compound, space group, system, method, "E_ZPL (hole capture, initial charge 0) [eV]", "dFC (hole capture, initial charge state 0) [eV]", avg. phonon energy (h⁺ capture at q = 0) [meV], lower limit of the Huang-Rhys parameter for hole capture at q = 0, classical hole capture barrier (q = 0) [eV], luminescence band maximum for radiative capture of a hole by the defect with charge 0 [eV]
YAgTe2, P-421m, Zr_Y, r2SCAN+rVV10 with HSE06 band edges, 0.77, 0.17, 17, 9.7, 0.54, 0.60